At the r2SCAN level, tetragonal La₄Co₂Rh (I-42d) shows a La 5d orbital occupancy per atom of 2.3, an occupied La 5d band centre relative to EF of -1.79 eV, a La 4f orbital occupancy per atom of 0.2, an occupied La 4f band centre relative to EF of -1.27 eV, a Co 3d orbital occupancy per atom of 8.0 and an occupied Co 3d band centre relative to EF of -1.10 eV.

At the r2SCAN level, rhombohedral BaMgAg₄Zn₂ (R-3m) shows a Ba 5p orbital occupancy per atom of 6.0, an occupied Ba 5p band centre relative to EF of -13.99 eV, an Ag 4d orbital occupancy per atom of 9.9, an occupied Ag 4d band centre relative to EF of -5.17 eV, a Zn 3d orbital occupancy per atom of 10 and an occupied Zn 3d band centre relative to EF of -7.51 eV.

According to r2SCAN, Ta2Nb5Cr (Pbam) has a Ta 5d orbital occupancy per atom of 3.9, an occupied Ta 5d band centre relative to EF of -1.79 eV, a Nb 4d orbital occupancy per atom of 4.3, an occupied Nb 4d band centre relative to EF of -1.77 eV, a Cr 3d orbital occupancy per atom of 4.9 and an occupied Cr 3d band centre relative to EF of -2.08 eV.

According to r2SCAN, orthorhombic Li₂AgGeF₈ (Cmmm) has a F 2p orbital occupancy per atom of 5.6 and a centre of gravity of the occupied F 2p states with respect to the top of the valence band of -3.31 eV.